Calculated properties

rhombohedral Y-Mg-Au-In compound YMg2Au4In (space group R-3m) was studied in r2SCAN, where its reflectance dip wavelength equals 580 nm and its reflectance at the local minimum of the reflection spectrum equals 62 %.
monoclinic beryllium aluminum fluoride (BeAlF5) (space group C2/c) was studied in r2SCAN, where its clamped-ion permittivity ε∞ computed with the r2SCAN functional equals 1.88.
Within r2SCAN, orthorhombic Ti-V-Pd compound TiVPd4 (space group Pmmm) is found to have a shortest V–Pd bond length of 2.70 angstrom and a shortest Ti–Pd bond length of 2.71 angstrom.
Within HSE06, tetragonal cadmium tin sulfide (Cd3SnS4) (space group P4/mmm) is found to have a lowest optical phonon frequency at Γ (imaginary shown as negative) of 43.54 cm-1.